{"compound": "InZn₂RbBr₆", "space_group": "C2/c", "method": "r2SCAN+rVV10", "E_hull [meV per atom]": 37, "cohesive energy (E_coh) [eV atom⁻¹]": 2.71, "density [g/cm3]": 4.14}